DFT results

1. tetragonal Pr2CuS4 (I4/mmm, No. 139): GGA-PBEsol cell volume (14 atoms) 282.0 Å³
2. tetragonal Th2GeAs (P4/mmm, No. 123): r²SCAN cell volume (4 atoms) 111.0 Å³
3. hexagonal ordered Ti0.5Zr0.5N (P-6m2, No. 187): PET-OMAD-S (machine-learned potential) cell volume (4 atoms) 42.08 Å³
4. orthorhombic IrPt7Si2 (Pmm2, No. 25): r²SCAN cell volume (Z = 1) 153.6 Å³
5. triclinic AsS5Br (P1, No. 1): r2SCAN+rVV10 cell volume 186.3 Å³, number of formula units Z 1, volume per atom 26.61 Å³
6. trigonal CaSr2Sb2 (P-3m1, No. 164): PET-OMAD-S (machine-learned potential) cell volume (5 atoms) 176.8 Å³, volume per atom 35.36 Å³
7. ThPd2Ge2 (I4/mmm): r²SCAN cell volume (Z = 2) 189.3 Å³
8. cubic Rb4Au3Cl (Im-3m, No. 229): r2SCAN+rVV10 cell volume 513.8 Å³, number of formula units Z 2
9. trigonal HfSSe (P-3m1, No. 164): r2SCAN+D3(BJ) cell volume 142.6 Å³, number of formula units Z 2
10. orthorhombic Mn6GaSn2Si3 (Cmmm, No. 65): GGA-PBEsol cell volume 309.2 Å³, number of atoms in the cell 24
11. Co5Pt6 (Immm): r2SCAN+rVV10 cell volume 305.3 Å³, number of formula units Z 2
12. hexagonal NiIn6Bi2 (P-62m, No. 189): r2SCAN+rVV10 cell volume (Z = 1) 227.4 Å³, volume per atom 25.27 Å³
13. tetragonal Ni3Co4Al (P4/mmm, No. 123): MACE-MPA-0 (machine-learned potential) cell volume 89.54 Å³, number of atoms in the cell 8
14. rhombohedral La2Ag17 (R-3m, No. 166): PET-OMat-S (machine-learned potential) cell volume (hexagonal axes, 57 atoms) 1161 Å³, volume per atom 20.36 Å³
15. rhombohedral Pb3Ge5 (R3m, No. 160): MACE-MPA-0 (machine-learned potential) cell volume (hexagonal axes) 712.0 Å³, number of atoms in the cell 24
16. WAs2 (Cmc21): GGA-PBEsol cell volume 201.8 Å³, number of formula units Z 4
17. Cu3Mo2O8(OH)2 (P-1): r2SCAN+U cell volume 207.9 Å³, number of formula units Z 1
18. CaZn (Pm-3m): PBEsol+D3(BJ) cell volume (2 atoms) 44.44 Å³
19. trigonal In2B2Sb3As (P3m1, No. 156): r2SCAN+rVV10 cell volume (Z = 1) 194.2 Å³
20. BiAlO3 (Cmc21): r²SCAN cell volume (Z = 8) 484.8 Å³
21. orthorhombic Ca2ReH7 (Imm2, No. 44): r²SCAN cell volume 210.4 Å³, number of atoms in the cell 20
22. rhombohedral Sc4AuAg2Al (R-3m, No. 166): r²SCAN cell volume (hexagonal axes, 24 atoms) 472.9 Å³
23. HgCdTeSe (R3m): HSE06+D3 cell volume (hexagonal axes) 367.2 Å³, number of formula units Z 3
24. tetragonal GdMgAu2 (P4/mmm, No. 123): GGA-PBE cell volume (12 atoms) 258.2 Å³